Formula & Space group & Functional & Result \\
\hline
CoV & Pm-3m, cubic & LDA & unit cell volume 22.49 Å³; number of formula units Z 1 \\
maldonite (Au$_{2}$Bi) & - & r2SCAN+rVV10 & unit cell volume (24 atoms) 509.3 Å³ \\
MgCrZn$_{4}$ & P6$_{3}$mc, hexagonal & GGA-PBE & unit cell volume (Z = 2) 187.2 Å³ \\
TlAlF4 & I4/mcm & r²SCAN & unit cell volume 329.8 Å³; number of atoms in the cell 24 \\
FrScSe$_{2}$ & P6$_{3}$/mmc, hexagonal & PET-MAD-S 1.6 (machine-learned potential) & unit cell volume 243.0 Å³; number of formula units Z 2 \\
Ce$_{2}$Ta$_{2}$C$_{3}$ & Cmmm, orthorhombic & r²SCAN & unit cell volume 206.1 Å³; number of atoms in the cell 14; volume per atom 14.72 Å³ \\
Ga3ScO6 & R3 & GGA-PBEsol & unit cell volume (hexagonal axes, 30 atoms) 305.9 Å³ \\
Ti$_{4}$TaN$_{5}$ & Immm, orthorhombic & vdW-DF2 & unit cell volume (20 atoms) 209.7 Å³ \\
W$_{2}$MoO$_{9}$ & P-3m1, trigonal & GGA-PBEsol & unit cell volume (12 atoms) 164.8 Å³ \\
CdSn2Se2Te & P3m1 & HSE06 & unit cell volume (6 atoms) 166.0 Å³ \\
Ga$_{3}$P$_{2}$As & Imm2, orthorhombic & LDA & unit cell volume 249.4 Å³; number of atoms in the cell 12; volume per atom 20.78 Å³ \\
K$_{3}$Sr$_{3}$AlP$_{4}$ & P6$_{3}$mc, hexagonal & r2SCAN+rVV10 & unit cell volume 627.9 Å³; number of formula units Z 2 \\